Computed values

* Cu$_6$Cs$_7$F$_{19}$ (P2$_1$/c): r2SCAN+U largest sphere-integrated spin magnetisation 0.78 μB, energy of the lowest competing magnetic order relative to the lowest altermagnetic order -0.8 meV per magnetic atom
* cesium lithium neptunium telluride CsLiNpTe3 (Cmcm, No. 63): r2SCAN+rVV10 largest sphere-integrated spin magnetisation 3.31 μB